We ran r²SCAN on Zn3Mg (P6_3/mmc) and found that its volume-specific absorption cross-section σ_abs/V of a small sphere in H₂O (400–700 nm) is 7.2 μm²/μm³ and its volume-specific absorption cross-section σ_abs/V of a small sphere in H₂O (700–1350 nm) is 3.6 μm²/μm³.